First-principles data

DFT-HSE06 gives orthorhombic FeCoNi3 (Imm2) a DOS near EF (about ±0.2 eV) of 0.346 states/eV per atom, a spin polarisation near the Fermi level of -39.78 % and a largest single-site spin moment (m_max) of 3.263 μB.

DFT-r2SCAN gives the neutral O vacancy in rhombohedral Sr7Zr(BO3)6 (R-3) (Wyckoff position 18f (0.05, 0.87, 0.16), in the O-rich limit) a ΔEf of 6.44 eV.

DFT-r2SCAN gives monoclinic Pd4Au3Al2 (C2/m) an unscreened plasma energy of the conduction electrons of 5.98 eV, a lowest principal unscreened plasma frequency of 4.58 eV, a quasi-static Q_LSPR (−ε1/ε2) at 633 nm of 0.59, a solar absorptance αs (opaque) of 33 %, a luminous transmittance of a 10 nm thick film of 33 % and a spectral extent of optical hyperbolicity of 0.00 eV.

r²SCAN+rVV10 with HSE06 band edges gives N on Se's site in KAgHfTe2Se (P21/m) (in the growth that favours it most) a formation energy ΔEf with the Fermi level at the center of the bandgap of 0.58 eV.

DFT-r2SCAN gives monoclinic Sr2EuRhO6 (P2_1/c) a minimum rhodium–oxygen bond distance d_min of 1.94 Å, a minimum europium–oxygen bond distance d_min of 2.24 Å and a minimum strontium–oxygen bond distance d_min of 2.52 Å.

DFT-r2SCAN gives tetragonal PtCu6Ag (P4/mmm) a perceptual lightness L* of 85, an a* value of 1, a b* (CIELAB color) of 8 and a chroma C* of 8.

r²SCAN+rVV10 predicts that a TiGe2(111) [Fddd]/Mg2Sn(110) [Fm-3m] stack has a smallest cross-interface atomic separation of 2.63 Å and an interface dipole of 0.41 eV.

DFT-r2SCAN gives tetragonal Zr3TiO8 (I-42m) a band gap pressure coefficient of 5.4 meV/GPa, a calculated change in band gap per unit volumetric strain of -1.06 eV, a calculated dE_g^dir/d ln V of -1.97 eV and a B of 198 GPa.